{"compound": "HoTe3", "space_group": "P21", "method": "r²SCAN+D4", "unit cell volume (Z = 6) [Å³]": 825.1, "volume per atom [Å³]": 34.38}
{"compound": "monoclinic Cu2In3Bi2", "space_group": "C2/m", "method": "DFT-PBEsol", "volume of the unit cell [Å³]": 317.4, "number of atoms in the cell": 14, "volume per atom [Å³]": 22.67}
{"compound": "Au6In", "space_group": "C2/m", "method": "PET-OMAD-S (machine-learned potential)", "cell volume [Å³]": 244.2, "number of formula units Z": 2, "volume per atom [Å³]": 17.44}
{"compound": "triclinic Cd15NiSi16N32", "space_group": "P1", "method": "DFT-r2SCAN", "unit cell volume [Å³]": 751.4, "number of formula units Z": 1}
{"compound": "La2Al17", "space_group": "R-3m", "method": "DFT-r2SCAN", "unit cell volume (hexagonal axes) [Å³]": 1047, "number of atoms in the cell": 57, "volume per atom [Å³]": 18.37}
{"compound": "monoclinic Ba3Cu2P4", "space_group": "C2/m", "method": "DFT-r2SCAN", "conventional cell volume [Å³]": 417.4, "number of formula units Z": 2, "volume per atom [Å³]": 23.19}
{"compound": "tetragonal Mo9CoB6", "space_group": "I4/m", "method": "DFT-PBE", "volume of the unit cell (Z = 2) [Å³]": 366.7}
{"compound": "orthorhombic Ba2Ag2O2Se", "space_group": "Immm", "method": "DFT-PBEsol", "unit-cell volume [Å³]": 293.0, "number of atoms in the cell": 14}